## Pt₃V₂Se₅Te₅ (Cm), 2D sheet, 2 monolayers
HISS results
highest spin moment of any atom: 1.517 μ_B